DFT results

[r2SCAN+rVV10] VNaTe2 (space group C2/m): volume-normalized absorption cross section of a small nanosphere in water (400–700 nm) = 9.6 μm²/μm³, volume-normalized absorption cross section of a small nanosphere in water (700–1350 nm) = 4.8 μm²/μm³
[rVV10] zinc(II) oxide (ZnO) (space group Pbca): theoretical largest Eg near the Fermi energy = 0.665 eV, theoretical electronic gap between occupied and empty levels = 0.665 eV; vs lab value: ZnO (P63mc): band gap = 3.2 eV (bulk)
[HSE06+D3] CSe (space group Pnma): d_max from Se to its first coordination shell = 1.659 Å
[r2SCAN meta-GGA] YGdCs2O4 (space group P-3m1): effective mass of electrons in the (001) plane = 0.42 mₑ, electron effective mass along the c axis = 0.92 mₑ
[r2SCAN meta-GGA] tungsten aluminium boride (WAlB) (space group Cmcm), (110) surface plane, terminated by a half-occupied layer of Al over W: E_vac − EF = 4.49 eV
[r2SCAN meta-GGA] Co5Mn2SiB2 (space group P4/mbm): electric field gradient Vzz at Mn = 2.77 ×10²¹ V/m², asymmetry parameter of the electric field gradient at Mn = 0.80, magnitude of the Mn quadrupole coupling constant = 22.1 MHz, highest nuclear quadrupole resonance frequency of manganese = 6.04 MHz, electric field gradient Vzz at Si = 1.84 ×10²¹ V/m², asymmetry parameter of the electric field gradient at Si = 0.00
[r2SCAN+rVV10] Pb2Ag2O3 (space group I4/mmm): D_calc = 8.35 g/cm3, E_coh = 3.69 eV/atom
[PET-OMat-S (machine-learned potential)] VMoCr2N4 (space group P-6m2), 9% unlike-species pairs, P-6m2 ordering: C44 = 215.0 GPa, Γ-point frequency of the computational cell's topmost phonon branch = 642.1 cm-1, energy difference ΔE with respect to the P-6m2 arrangement having 18% dissimilar-atom pairs = 13.06 meV/atom, Poisson's ratio νH in the Hill approximation = 0.223, aggregate compressional wave velocity VP = 9.174 km/s, transverse sound velocity vt of the polycrystalline aggregate = 5.478 km/s
[r2SCAN meta-GGA] LaMg5Ni2 (space group Immm): interband ε2 at 3 eV = 7.1, interband ε2 at 5 eV = 3.4
[r2SCAN+rVV10 with HSE06 band edges] trigonal La2O2S(0001) with a tetragonal Ag2BaGeS4(100) overlayer: valence band offset of Ag2BaGeS4 with respect to La2O2S = 1.28 eV, conduction band offset of Ag2BaGeS4 with respect to La2O2S = -1.17 eV
[r2SCAN meta-GGA] Ti2BN (space group Cmcm): EPC constant λ = 0.37, relative contribution of the three lowest phonon branches to λ = 32 %, SC transition temperature (Tc) = 0.33 K, superconducting critical temperature Tc (anisotropic calculation) = 2.0 K, McMillan superconducting critical temperature = 0.39 K, superconducting transition temperature from the Allen–Dynes formula = 0.39 K
[HSE06 hybrid DFT] Rb2K3InI6 (space group C2/m): theoretical smallest direct gap = 3.76 eV, theoretical band gap in the presence of spin-orbit coupling = 3.66 eV, theoretical smallest same-k valence-to-conduction gap with SOC = 3.66 eV
[r2SCAN meta-GGA] Mn4LaSi2 (space group Cmmm): electric field gradient Vzz at La = 1.32 ×10²¹ V/m², asymmetry parameter of the electric field gradient at La = 0.34, magnitude of the La quadrupole coupling constant = 6.56 MHz, highest nuclear quadrupole resonance frequency of lanthanum = 1.39 MHz, electric field gradient Vzz at Si = 3.08 ×10²¹ V/m², asymmetry parameter of the electric field gradient at Si = 0.03
[r2SCAN meta-GGA] Fe5MnSi2 (space group P-4m2) (remark: doubtful: it relaxed to a cell whose proportions differ from the given one's by over 8%): V/N = 11.5 A^3/atom
[r2SCAN with HSE06 band edges] scheelite-type strontium molybdate(VI) (space group I41/a), Cl atom occupying an O lattice site (ClO), Δμ at the growth limit of lowest defect ΔHf: defect formation energy of the +1 charge state for EF at the valence band edge = -1.47 eV, defect formation energy of the 0 charge state for EF at the valence band edge = 1.96 eV
[r2SCAN meta-GGA] Sc9MgIn2 (space group P4/mmm): shear modulus G = 39.6 GPa, Young modulus = 97.6 GPa, Poisson's ratio = 0.23, D_calc = 3.87 g/cm3, bulk modulus (K) = 60.7 GPa, universal elastic anisotropy index = 0.40
[HSEsol] BiHgSb (space group P3m1): theoretical energy band gap = 0.00 eV
[HSE06 hybrid DFT] HgCd2MgS4 (space group Pm), uniaxially strained by -2.4% along [001]: theoretical direct gap Eg,dir = 2.142 eV
[r2SCAN+rVV10] V2TeSe3 (space group Pm): partial DOS of V 3d states at EF per eV and V atom = 0.76, partial DOS of Te 5s states at EF per eV and Te atom = 0.009, partial DOS of Te 5p states at EF per eV and Te atom = 0.30, partial DOS of Se 4p states at EF per eV and Se atom = 0.18
[SevenNet-0 (machine-learned potential)] WCo2Ni (space group P4/mmm), -1.2% uniaxial strain along [001]: V/N = 11.8 A^3/atom
[r2SCAN+rVV10] La6Sb3As2Se (space group C2/m): average volume of lanthanum atoms by Bader partitioning = 23.8 Å³, average volume of antimony atoms by Bader partitioning = 43.1 Å³, average volume of arsenic atoms by Bader partitioning = 37.0 Å³, average volume of selenium atoms by Bader partitioning = 35.4 Å³
[r2SCAN + SOC] ScNH3Cl3 (space group P-1), holes: maximum S²σ/τ at 300 K = 7.8 ×10¹⁰ W/(m K² s), maximum S²σ/τ at 600 K = 14 ×10¹⁰ W/(m K² s), maximum S²σ/τ at 900 K = 17 ×10¹⁰ W/(m K² s)
[r2SCAN meta-GGA] V8CN2 (space group C2/m): L* value = 80, CIELAB a* = -1, b* (CIELAB color) = 1, CIELAB chroma C* = 1
[r2SCAN + SOC] Zn2YLaAs2O2 (space group P4mm) (remark: The undoped crystal's own electrons and holes change the coefficient by 10 μV/K or more up to 10¹⁸ per cm³ at 900 K, and the second set's often at heavier doping and lower temperature too. Those values hang on the gap, and on giving electrons and holes the same relaxation time. r2SCAN usually makes a gap too narrow. HSE06 gives these bands a gap of 1.49 eV): thermoelectric power of the undoped crystal at 600 K with density-of-states scattering = -730 uV/K, thermoelectric power of the undoped crystal at 900 K with density-of-states scattering = -509 uV/K
[AMSET (on r2SCAN's bands)] GeAs4Se8 (space group F-43m): μn in the cell = 207.2 cm²/Vs, hole mobility (μh) of the cell's absorber = 42.0 cm²/Vs
[r2SCAN meta-GGA] Ni2HoSi2 (space group I4/mmm): incompressibility = 150 GPa
[r2SCAN meta-GGA] Y4SiCSb (space group Cmcm): interband ε2 at 3 eV = 12, interband ε2 at 5 eV = 8.2
[r2SCAN meta-GGA] Ba2AgZn3Sn4 (space group P-4m2), neutral Sn interstitial, 30-atom cell: DOS near EF (about ±0.4 eV) = 0.265 states/eV per atom
[r2SCAN+rVV10] Sn2Ca5As6 (space group Pbam): incompressibility = 50 GPa
[PET-OMat-S (machine-learned potential)] Ni2MnSr3O9 (space group P-3m1) (remark: doubtful: the cell and its end members may not have kept one structure): mixing energy relative to SrNiO3 and SrMnO3 in the Pm-3m structure = -15.49 meV/atom
[r2SCAN meta-GGA] RhYSr3O6 (space group R-3c): shear modulus G = 65.4 GPa, Young modulus = 166 GPa, Poisson's ratio = 0.27, D_calc = 5.85 g/cm3, bulk modulus (K) = 117 GPa, universal elastic anisotropy index = 0.32
[r2SCAN meta-GGA] Pb2GeSn (space group P3m1): min. optical phonon freq. at Γ (imag. as negative) = 20.28 cm-1